Calculated properties

In$_4$BSb$_5$ (Cm, #8), Cd$_{\mathrm{In}}$ (site 1 of 2), 1 in 12 by v2-sregTM => density of states within about 0.4 eV of the Fermi energy 0.198 states/eV per atom
Pt$_2$B (P6$_3$/mmc, #194), F$_{\mathrm{B}}$, 1 in 8 by optB86b-vdW => density of states within about 0.4 eV of the Fermi energy 0.477 states/eV per atom
Y$_4$Ag$_3$Zn (P4/mmm, #123) by r2SCAN+SOC => density of states within about 0.4 eV of the Fermi energy 0.717 states/eV per atom
CrIr$_3$ (Pm$\bar{3}$m, #221) by r2SCAN => density of states within about 0.4 eV of the Fermi energy 0.679 states/eV per atom, spin polarization around the Fermi energy 33.22 %, maximum local spin moment 2.384 Bohr magnetons
MgHf$_2$In$_3$ (Cmmm, #65) by HISS => density of states within about 0.4 eV of the Fermi energy 0.279 states/eV per atom
Ta$_3$Nb$_2$CrC$_6$ (P3m1, #156), Fe$_{\mathrm{Cr}}$, 1 in 4 by HSEsol (remark: doubtful: the cell isn't fully relaxed) => density of states within about 0.4 eV of the Fermi energy 0.241 states/eV per atom, spin polarization around the Fermi energy -12.23 %, net μ$_{spin}$ per cell 11.07 Bohr magnetons, maximum local spin moment 3.557 Bohr magnetons
Ti$_3$AlC (Pm$\bar{3}$m, #221) by r2SCAN+rVV10 => density of states within about 0.4 eV of the Fermi energy 0.645 states/eV per atom
NbAgIn$_2$ (P4/mmm, #123), Nb$_{\mathrm{i}}^{0}$, 32-atom cell by r2SCAN => density of states within about 0.4 eV of the Fermi energy 0.417 states/eV per atom
Pt2Si (I4/mmm) by LDA => density of states within about 0.4 eV of the Fermi energy 0.257 states/eV per atom
CrGaAl$_2$ (I4/mmm, #139), Ti$_{\mathrm{Cr}}$, 1 in 8 by PBEsol => density of states within about 0.4 eV of the Fermi energy 0.424 states/eV per atom, spin polarization around the Fermi energy 1.94 %, maximum local spin moment 1.689 Bohr magnetons
Cd$_2$Pt$_2$SiGe (Pmc2$_1$, #26) by PBEsol => density of states within about 0.4 eV of the Fermi energy 0.320 states/eV per atom, mixing energy relative to CdPtSi and CdPtGe in the Pnma structure -0.116 meV atom⁻¹
Zr$_2$Ni$_3$Ir (R$\bar{3}$m, #166) by r2SCAN => density of states within about 0.4 eV of the Fermi energy 0.905 states/eV per atom